Calculated properties

Within r2SCAN meta-GGA, ZrCuInGa (space group #47) is found to have a formation energy of -0.36 eV/atom. Within r2SCAN+rVV10 with HSE06 band edges, Se vacancy in Sb4(P2Se6)3 (space group P21/c) (site 4e at 0.13 0.15 0.06) is found to have a (+2/0) defect level above the top of the valence band of 0.38 eV and a (+2/0) defect level below the bottom of the conduction band of 1.69 eV. An In(Si)-P(Si) pair in Si (silicon) was studied in r2SCAN meta-GGA, where its Eb for In(Si)^-1 + P(Si)^+1 → (In(Si)-P(Si))^0 (isolated defects minus complex) equals 0.86 eV. Zr3VCo8 (space group #160) was studied in r2SCAN meta-GGA, where its PDOS(EF) of zirconium 4d orbitals per eV per atom of Zr equals 0.66, its PDOS(EF) of vanadium 3d orbitals per eV per atom of V equals 1.00 and its PDOS(EF) of cobalt 3d orbitals per eV per atom of Co equals 0.86. Within r2SCAN meta-GGA, PuIn3 (space group Pm-3m) is found to have a ρ of 9.72 g/cm^3. Experiment gives it a density of 9.9 g/cm³ (partially ordered AuCu3 type, X-ray). Within r2SCAN meta-GGA, Mg2PdAgAu4 (space group #123) is found to have a wavelength of the reflectance dip of 490 nm and a reflectance at the local minimum of the reflection spectrum of 56 %. Within DFT-LDA, the Ge(Si)^0 defect (site 1 of 3) in GeSi5 (space group #13) (supercell of 48 atoms, under germanium-rich conditions) (remark: doubtful: it includes the strain energy of another functional's geometry) is found to have a defect formation energy of 0.00 eV. Conduction electrons in CaTa2O6 (calcium metatantalate) (space group #62) was studied in r2SCAN + SOC, where its absolute Seebeck coefficient S(T = 600 K) at doping level N = 1e+18 cm⁻³ equals -699 μV/K, its absolute Seebeck coefficient S(T = 600 K) at doping level N = 1e+19 cm⁻³ equals -501 μV/K, its absolute Seebeck coefficient S(T = 600 K) at doping level N = 1e+20 cm⁻³ equals -306 μV/K and its absolute Seebeck coefficient S(T = 600 K) at doping level N = 1e+21 cm⁻³ equals -136 μV/K.